Calculated properties

Cl2·H2O (space group #4) by r2SCAN → net spin moment 0.00 Bohr magnetons per atom
Cs-Au compound CsAu4 (space group #69) by r2SCAN → crystal density 9.15 g cm⁻³, energy relative to competing phases 16 meV per atom, atomisation energy per atom 3.07 eV/atom, total DOS at the Fermi energy 0.24 per eV per atom
thallium niobium oxide TlNbO4 (space group #13) by r2SCAN → effective mass of electrons 0.96 m₀
tin silicide SnSi11 (space group #146), +4.5% (0001) biaxial strain, out-of-plane dimension fixed by RPBE → calculated minimum vertical band gap 0.327 eV
Mn2TeO6 (space group #163) by r2SCAN+rVV10 → largest site-resolved magnetic moment 4.18 μB, magnetization 0.00 T, lowest energy among non-FM spin configurations, referenced to FM -10 meV per magnetic atom
ordered Ta0.5Nb0.5Co3 (space group #187) by PBEsol → formation energy from the elements -0.25 eV/atom
magnesium cadmium sulfide MgCd5S6 (space group #156) by PBEsol → crystal density 4.408 g cm⁻³, average nearest-neighbor distance 2.505 angstrom, lattice constant a 4.113 angstrom, lattice parameter c 20.02 angstrom, average of the 4 shortest interatomic distances from the Cd site 2.523 angstrom
Nb-Ir-Al compound NbIrAl (space group #189) by r2SCAN → crystal density 10.71 g cm⁻³, atomisation energy per atom 6.38 eV/atom, total DOS at the Fermi energy 0.685 per eV per atom
lithium aluminum silicide LiAlSi3 (space group #156) by r2SCAN → average volume per atom 18.4 A^3/atom
strontium indium nitride Sr2InN (space group #63) by r2SCAN+rVV10 → α_sol (flat surface) 55 %, localised surface plasmon Q factor (−ε1/ε2) for 1064 nm light 0.00, reflectance at 1064 nm 50 %, daylight transmittance at a film thickness of 10 nm 42 %, reflectance contrast between polarisations at 1064 nm 54 points, ratio of the second-largest to the largest principal plasma energy 0.66
Ca3Pd (space group Pnma) by r2SCAN → Fermi velocity vF 3.84 10⁵ m/s
SnS grown in a hydrogen ambient (10^−2.5 bar, 400 °C, anion share 1) with Li at a doping level of 10^15.8 cm⁻³ and given a post-growth anneal at 275 °C by VASP (PBEsol) (remark: hydrogen from H2 or its compound with the anion, whichever gives it the lower chemical potential) → log10 of the hole concentration in cm⁻³ 19.38, acceptor binding energy 0.00139 eV, log10 of the solid solubility limit in atoms/cm³ 20.08, supersaturation in energy terms -0.691 eV
(0001) hcp Ni surface, 16.1 Å thick film by CHGNet 0.3.0 (machine-learned potential) → E_surf 1.71 J/m^2; vs lab value: Ni (Fm-3m): mean surface energy = 1.86 J/m²
GaAl3N4 (space group P-4m2), +3% uniaxial strain along [001] by PET-OMAD-S (machine-learned potential) → lowest optical-branch frequency at the BZ center (negative for an imaginary mode) 170.4 cm^-1
indium gallium arsenide In2GaAs3 (space group #164) by PBEsol (remark: doubtful) → electronic DOS in a window of about ±0.2 eV centered on the Fermi energy 0.493 states/eV per atom
cadmium iron fluoride CdFeF5 (space group #15) by r2SCAN → largest site-resolved magnetic moment 3.98 μB, magnetization 0.00 T, lowest energy among non-FM spin configurations, referenced to FM -55 meV per magnetic atom